compound	space group	system	theory	result
NiMgP	Pnma	-	DFT-r2SCAN	average Mg Bader charge 1.66 e; average Ni Bader charge -0.25 e; average P Bader charge -1.40 e
La4GeS2	Cmcm	-	r2SCAN+rVV10	mean La Bader volume 26.6 Å³; mean Ge Bader volume 38.5 Å³; mean S Bader volume 27.8 Å³
PbLa2Cl2	P-3m1	neutral vacancy on the lead sublattice, cell size N_atoms = 30	r2SCAN+D3(BJ)	mean outward relaxation of the nearest neighbours around the defect 0.139 angstrom; maximum change in position of a host atom 0.175 angstrom
(101) NdTl3Se3 surface	P21/m	-	r2SCAN+rVV10	E_surf 0.23 J/m²